Computed values

formula  space group  functional  result
ZnBeGe<sub>2</sub>N<sub>4</sub>  #82  r2SCAN+rVV10  volume of the unit cell (16 atoms) 162.7 Å³; volume per atom 10.17 Å³
Ni<sub>2</sub>CuC<sub>2</sub>  #166  r²SCAN  volume of the unit cell (hexagonal axes) 175.1 Å³; number of atoms in the cell 15
gamma′-tetracobalt nitride  -  MACE-MPA-0 (machine-learned potential)  volume of the unit cell 50.37 Å³; number of formula units Z 1
ordered Ta<sub>0.5</sub>Nb<sub>0.5</sub>Si<sub>0.75</sub>Ge<sub>0.25</sub>  #6  PET-OMat-S (machine-learned potential)  volume of the unit cell 131.5 Å³; number of atoms in the cell 8
NbMn<sub>2</sub>Co<sub>3</sub>B<sub>3</sub>  #51  r²SCAN  volume of the unit cell (18 atoms) 179.8 Å³
Pd<sub>2</sub>P<sub>4</sub>SO<sub>11</sub>  #3  MACE-MPA-0 (machine-learned potential)  volume of the unit cell (Z = 1) 282.3 Å³
CoZnGa3  R-3m  r²SCAN  volume of the unit cell (hexagonal axes) 248.6 Å³; number of atoms in the cell 15; volume per atom 16.57 Å³
CaIrZn  Imma  LDA  volume of the unit cell (Z = 4) 204.3 Å³; volume per atom 17.03 Å³
Cs<sub>2</sub>IrClBr<sub>5</sub>  #107  PBEsol  volume of the unit cell 573.8 Å³; number of atoms in the cell 18; volume per atom 31.88 Å³
RaTe  Fm-3m  PBEsol  volume of the unit cell 364.6 Å³; number of formula units Z 4
Lu2NCl3  P21/m  HSE06  volume of the unit cell 275.6 Å³; number of formula units Z 2; volume per atom 22.97 Å³
Zr4Ti3Mn5V4  I4mm  PBEsol  volume of the unit cell (Z = 2) 468.6 Å³
O (oxygen)  #63  rev-vdW-DF2  volume of the unit cell 93.55 Å³; number of atoms in the cell 8
CsSn  #15  r²SCAN  volume of the unit cell 1580 Å³; number of atoms in the cell 32; volume per atom 49.38 Å³
GaAlNP  #25  r²SCAN  volume of the unit cell (Z = 1) 60.49 Å³
Cs2KHfOF5  I4mm  r²SCAN  volume of the unit cell (20 atoms) 395.7 Å³